CaYIr$_2$Ge$_4$ (No. 71) by r²SCAN => zz component of the Ca electric-field-gradient tensor in its principal axis system 1.07 ×10²¹ V/m², asymmetry parameter η of the Ca EFG tensor 0.78, absolute value of the nuclear quadrupole coupling constant of calcium 1.06 MHz, max. NQR freq. (Ca) 0.212 MHz, zz component of the Y electric-field-gradient tensor in its principal axis system 7.72 ×10²¹ V/m², asymmetry parameter η of the Y EFG tensor 0.60
Sc$_4$GaCBi (No. 63) by r²SCAN => zz component of the Ga electric-field-gradient tensor in its principal axis system -2.32 ×10²¹ V/m², asymmetry parameter η of the Ga EFG tensor 0.13, absolute value of the nuclear quadrupole coupling constant of gallium 9.61 MHz, max. NQR freq. (Ga) 4.82 MHz, zz component of the C electric-field-gradient tensor in its principal axis system 0.73 ×10²¹ V/m², asymmetry parameter η of the C EFG tensor 0.15
A15 V$_3$Pd by r²SCAN => zz component of the V electric-field-gradient tensor in its principal axis system 1.23 ×10²¹ V/m², asymmetry parameter η of the V EFG tensor 0.04, absolute value of the nuclear quadrupole coupling constant of vanadium 1.55 MHz, max. NQR freq. (V) 0.332 MHz
Na$_3$Cr$_3$SiS$_8$ (No. 166) by r²SCAN => zz component of the Na electric-field-gradient tensor in its principal axis system -0.58 ×10²¹ V/m², asymmetry parameter η of the Na EFG tensor 0.29, absolute value of the nuclear quadrupole coupling constant of sodium 1.47 MHz, max. NQR freq. (Na) 0.744 MHz, zz component of the Cr electric-field-gradient tensor in its principal axis system 0.78 ×10²¹ V/m², asymmetry parameter η of the Cr EFG tensor 0.30
TiTeS (No. 156) by r2SCAN+rVV10 => zz component of the S electric-field-gradient tensor in its principal axis system 0.25 ×10²¹ V/m², asymmetry parameter η of the S EFG tensor 0.00, absolute value of the nuclear quadrupole coupling constant of sulfur 0.414 MHz, max. NQR freq. (S) 0.207 MHz
AgSbAsO$_6$ (No. 15) by r²SCAN => zz component of the Ag electric-field-gradient tensor in its principal axis system -12.8 ×10²¹ V/m², asymmetry parameter η of the Ag EFG tensor 0.22, zz component of the Sb electric-field-gradient tensor in its principal axis system 9.25 ×10²¹ V/m², asymmetry parameter η of the Sb EFG tensor 0.90, absolute value of the nuclear quadrupole coupling constant of antimony 121 MHz, max. NQR freq. (Sb) 32.7 MHz
NaCu5O2(SeO3)2Cl3 (Pnma) by r2SCAN+U => zz component of the Na electric-field-gradient tensor in its principal axis system -1.25 ×10²¹ V/m², asymmetry parameter η of the Na EFG tensor 0.41, absolute value of the nuclear quadrupole coupling constant of sodium 3.14 MHz, max. NQR freq. (Na) 1.61 MHz
SrAu$_4$Sn$_6$ (No. 121) by r²SCAN => zz component of the Sr electric-field-gradient tensor in its principal axis system 5.16 ×10²¹ V/m², asymmetry parameter η of the Sr EFG tensor 0.00, absolute value of the nuclear quadrupole coupling constant of strontium 38.0 MHz, max. NQR freq. (Sr) 6.34 MHz
LiTlP$_2$O$_7$ (No. 4) by r²SCAN => zz component of the Li electric-field-gradient tensor in its principal axis system 0.136 ×10²¹ V/m², asymmetry parameter η of the Li EFG tensor 0.75, absolute value of the nuclear quadrupole coupling constant of lithium 0.131 MHz, max. NQR freq. (Li) 0.072 MHz, zz component of the Tl electric-field-gradient tensor in its principal axis system 7.41 ×10²¹ V/m², asymmetry parameter η of the Tl EFG tensor 0.86
ScAgZn$_{11}$ (No. 12) by r²SCAN => zz component of the Sc electric-field-gradient tensor in its principal axis system -0.35 ×10²¹ V/m², asymmetry parameter η of the Sc EFG tensor 0.77, absolute value of the nuclear quadrupole coupling constant of scandium 1.87 MHz, max. NQR freq. (Sc) 0.375 MHz, zz component of the Ag electric-field-gradient tensor in its principal axis system 2.36 ×10²¹ V/m², asymmetry parameter η of the Ag EFG tensor 0.79
Ti$_4$InSiN$_2$ (No. 187) by r²SCAN => zz component of the N electric-field-gradient tensor in its principal axis system 0.04 ×10²¹ V/m²
V$_4$Al$_2$CN (No. 164) by r²SCAN => zz component of the N electric-field-gradient tensor in its principal axis system 0.03 ×10²¹ V/m²
CaSeO$_3$ (calcium selenite) (No. 14) by r²SCAN => zz component of the Ca electric-field-gradient tensor in its principal axis system -2.24 ×10²¹ V/m², asymmetry parameter η of the Ca EFG tensor 0.38, absolute value of the nuclear quadrupole coupling constant of calcium 2.21 MHz, max. NQR freq. (Ca) 0.465 MHz, zz component of the Se electric-field-gradient tensor in its principal axis system -36.2 ×10²¹ V/m², asymmetry parameter η of the Se EFG tensor 0.03
SrYBS$_4$ (No. 11) by r²SCAN => zz component of the B electric-field-gradient tensor in its principal axis system -0.31 ×10²¹ V/m², asymmetry parameter η of the B EFG tensor 0.64, absolute value of the nuclear quadrupole coupling constant of boron 0.308 MHz, max. NQR freq. (B) 0.164 MHz
Ca2ZnSn (P21/m) by r²SCAN => zz component of the Zn electric-field-gradient tensor in its principal axis system 9.67 ×10²¹ V/m², asymmetry parameter η of the Zn EFG tensor 0.27, absolute value of the nuclear quadrupole coupling constant of zinc 28.5 MHz, max. NQR freq. (Zn) 8.44 MHz, zz component of the Sn electric-field-gradient tensor in its principal axis system -2.06 ×10²¹ V/m², asymmetry parameter η of the Sn EFG tensor 0.75
tetragonal dimanganese boride by r²SCAN => zz component of the Mn electric-field-gradient tensor in its principal axis system 2.29 ×10²¹ V/m², asymmetry parameter η of the Mn EFG tensor 0.56, absolute value of the nuclear quadrupole coupling constant of manganese 18.2 MHz, max. NQR freq. (Mn) 5.19 MHz, zz component of the B electric-field-gradient tensor in its principal axis system 0.92 ×10²¹ V/m², asymmetry parameter η of the B EFG tensor 0.38